Calculated properties

r2SCAN+U gives CaFe3Ti4O12 [Im-3] a cell volume V of 418.4 Å³ and a number of atoms in the cell of 40. EAM (force field) gives AgCu [Pm-3m] a unit cell volume of 29.58 Å³, a number of atoms in the cell of 2 and a volume per atom of 14.79 Å³.